formula & symmetry & theory & result \\
\hline
Sr$_{3}$ZnIn$_{2}$ & No. 65 & DFT (r2SCAN) & bare Drude plasma energy 4.86 eV; minimum unscreened plasma energy over polarizations 4.68 eV; lowest plasmon frequency 10.10 eV; localised surface plasmon Q factor (−ε$_{1}$/ε$_{2}$) for 633 nm light 0.64; solar absorptance of an opaque sample 34 %; T$_{vis}$ of a 10 nm film 36 % \\
CaLa$_{2}$InN & No. 123 & r2SCAN+rVV10 & bare Drude plasma energy 1.79 eV; minimum unscreened plasma energy over polarizations 1.71 eV; lowest plasmon frequency 10.84 eV; solar absorptance of an opaque sample 54 %; T$_{vis}$ of a 10 nm film 29 %; hyperbolic spectral bandwidth Δ(ħω) 0.00 eV \\
Hf$_{3}$NiRh$_{2}$InAl$_{2}$ & No. 38 & DFT (r2SCAN) & bare Drude plasma energy 2.96 eV; minimum unscreened plasma energy over polarizations 1.66 eV; lowest plasmon frequency 15.56 eV; solar absorptance of an opaque sample 45 %; T$_{vis}$ of a 10 nm film 20 %; hyperbolic spectral bandwidth Δ(ħω) 0.25 eV \\
Mg$_{2}$ZrRh$_{3}$ & No. 123 & DFT (r2SCAN) & bare Drude plasma energy 4.47 eV; minimum unscreened plasma energy over polarizations 4.18 eV; lowest plasmon frequency 8.74 eV; localised surface plasmon Q factor (−ε$_{1}$/ε$_{2}$) for 633 nm light 0.21; solar absorptance of an opaque sample 41 %; T$_{vis}$ of a 10 nm film 30 % \\
EuRu$_{2}$As$_{2}$ & No. 139 & DFT (r2SCAN) & bare Drude plasma energy 3.39 eV; minimum unscreened plasma energy over polarizations 3.05 eV; lowest plasmon frequency 15.91 eV; solar absorptance of an opaque sample 51 %; T$_{vis}$ of a 10 nm film 29 %; hyperbolic spectral bandwidth Δ(ħω) 0.00 eV \\
Sr$_{2}$Rh$_{3}$Sb & No. 194 & DFT (r2SCAN) & bare Drude plasma energy 2.86 eV; minimum unscreened plasma energy over polarizations 2.54 eV; lowest plasmon frequency 11.46 eV; localised surface plasmon Q factor (−ε$_{1}$/ε$_{2}$) for 633 nm light 0.15; solar absorptance of an opaque sample 41 %; T$_{vis}$ of a 10 nm film 27 % \\
ScMg$_{2}$Au & No. 216 & DFT (r2SCAN) & bare Drude plasma energy 3.25 eV; lowest plasmon frequency 11.97 eV; interband absorption edge 0.53 eV; localised surface plasmon Q factor (−ε$_{1}$/ε$_{2}$) for 633 nm light 0.15; solar absorptance of an opaque sample 46 %; T$_{vis}$ of a 10 nm film 38 % \\
ordered AuIn$_{0.5}$Al$_{1.5}$ & No. 115 & DFT (r2SCAN) & bare Drude plasma energy 7.46 eV; minimum unscreened plasma energy over polarizations 7.19 eV; lowest plasmon frequency 14.38 eV; localised surface plasmon Q factor (−ε$_{1}$/ε$_{2}$) for 633 nm light 0.59; solar absorptance of an opaque sample 31 %; T$_{vis}$ of a 10 nm film 52 % \\
Hf$_{5}$Sn$_{2}$C$_{3}$ & No. 166 & DFT (r2SCAN) & bare Drude plasma energy 4.75 eV; minimum unscreened plasma energy over polarizations 3.09 eV; lowest plasmon frequency 19.01 eV; solar absorptance of an opaque sample 46 %; T$_{vis}$ of a 10 nm film 27 %; hyperbolic spectral bandwidth Δ(ħω) 0.00 eV \\
BaPtAgIn & No. 160 & DFT (r2SCAN) & bare Drude plasma energy 4.75 eV; minimum unscreened plasma energy over polarizations 2.52 eV; lowest plasmon frequency 8.10 eV; localised surface plasmon Q factor (−ε$_{1}$/ε$_{2}$) for 633 nm light 0.81; solar absorptance of an opaque sample 40 %; T$_{vis}$ of a 10 nm film 55 % \\
Sc$_{6}$Rh$_{5}$Pd & No. 71 & DFT (r2SCAN) & bare Drude plasma energy 4.55 eV; minimum unscreened plasma energy over polarizations 3.79 eV; lowest plasmon frequency 10.92 eV; localised surface plasmon Q factor (−ε$_{1}$/ε$_{2}$) for 633 nm light 0.50; solar absorptance of an opaque sample 41 %; T$_{vis}$ of a 10 nm film 47 % \\
Y8GeAs3Se4 & R-3m & DFT (r2SCAN) & bare Drude plasma energy 4.35 eV; minimum unscreened plasma energy over polarizations 4.21 eV; lowest plasmon frequency 1.36 eV; transparency window width above the plasmon energy 0.09 eV; solar absorptance of an opaque sample 60 %; T$_{vis}$ of a 10 nm film 58 % \\
V$_{5}$Mo$_{4}$Rh & No. 123 & DFT (r2SCAN) & bare Drude plasma energy 4.44 eV; minimum unscreened plasma energy over polarizations 3.44 eV; lowest plasmon frequency 11.16 eV; localised surface plasmon Q factor (−ε$_{1}$/ε$_{2}$) for 633 nm light 0.23; solar absorptance of an opaque sample 33 %; T$_{vis}$ of a 10 nm film 16 % \\
HfCuSi & P4/nmm & DFT (r2SCAN) & bare Drude plasma energy 5.10 eV; lowest plasmon frequency 18.36 eV; solar absorptance of an opaque sample 49 %; T$_{vis}$ of a 10 nm film 28 %; hyperbolic spectral bandwidth Δ(ħω) 0.00 eV; avg. Im ε$_{inter}$ for λ from 800 to 2500 nm 17 \\
Pd$_{3}$AgAu$_{12}$ & No. 123 & DFT (r2SCAN) & bare Drude plasma energy 7.06 eV; localised surface plasmon Q factor (−ε$_{1}$/ε$_{2}$) for 633 nm light 0.56; solar absorptance of an opaque sample 31 %; T$_{vis}$ of a 10 nm film 33 %; hyperbolic spectral bandwidth Δ(ħω) 0.00 eV; avg. Im ε$_{inter}$ for λ from 800 to 2500 nm 14 \\
zincblende CoN & - & DFT (r2SCAN) & bare Drude plasma energy 4.87 eV; lowest plasmon frequency 9.88 eV; localised surface plasmon Q factor (−ε$_{1}$/ε$_{2}$) for 633 nm light 0.54; solar absorptance of an opaque sample 32 %; T$_{vis}$ of a 10 nm film 19 %; avg. Im ε$_{inter}$ for λ from 800 to 2500 nm 49 \\